Computed values

Within r²SCAN, cubic MgNbNi2 (space group Fm-3m) is found to have a magnetisation of 0.084 T and a spin polarisation at Fermi level of 0.0 %. tetragonal La15MgIn4 (space group P4/mmm) was studied in r²SCAN, where its magnetisation equals 0.040 T and its spin polarisation at Fermi level equals 11 %. orthorhombic AgCuF5 (space group Cmcm) was studied in r2SCAN+rVV10, where its magnetisation equals 0.12 T and its spin polarisation at Fermi level equals -100 %. rhombohedral CdMoF6 (space group R-3) was studied in r2SCAN+U, where its magnetisation equals 0.20 T. tetragonal Fe3S (space group I-4) was studied in r²SCAN, where its magnetisation equals 2.00 T and its spin polarisation at Fermi level equals -67 %. orthorhombic La3Te (space group Pnma) was studied in r2SCAN+rVV10, where its magnetisation equals 0.020 T and its spin polarisation at Fermi level equals 9 %. monoclinic Sr8P2N3 (space group C2/m) was studied in r2SCAN+rVV10, where its magnetisation equals 0.028 T and its spin polarisation at Fermi level equals 58 %. K2NpF8 (space group I4/mmm) was studied in r²SCAN, where its magnetisation equals 0.055 T.